AgCuBr6 (space group #2) | r2SCAN+rVV10 | EFG V_zz (Ag): -1.64 ×10²¹ V/m² | η_Q(Ag): 0.48 | EFG V_zz (Cu): -9.19 ×10²¹ V/m² | η_Q(Cu): 0.01 | absolute value of eQV_zz/h at the copper nucleus: 48.9 MHz | highest nuclear quadrupole resonance frequency of copper: 24.4 MHz
K3NaMgCl6 (space group #167) | r2SCAN+rVV10 | EFG V_zz (K): -0.81 ×10²¹ V/m² | η_Q(K): 0.83 | absolute value of eQV_zz/h at the potassium nucleus: 1.18 MHz | highest nuclear quadrupole resonance frequency of potassium: 0.652 MHz | EFG V_zz (Na): -0.58 ×10²¹ V/m² | η_Q(Na): 0.00
Ti4PdSi (space group #124) | DFT-r2SCAN | EFG V_zz (Ti): 0.80 ×10²¹ V/m² | η_Q(Ti): 0.31 | absolute value of eQV_zz/h at the titanium nucleus: 4.76 MHz | highest nuclear quadrupole resonance frequency of titanium: 1.01 MHz | EFG V_zz (Pd): -8.69 ×10²¹ V/m² | η_Q(Pd): 0.00
Nb2PdIn (space group #51) | DFT-r2SCAN | EFG V_zz (Pd): 4.02 ×10²¹ V/m² | η_Q(Pd): 0.32 | absolute value of eQV_zz/h at the palladium nucleus: 64.2 MHz | highest nuclear quadrupole resonance frequency of palladium: 18.9 MHz | EFG V_zz (In): -4.32 ×10²¹ V/m² | η_Q(In): 0.96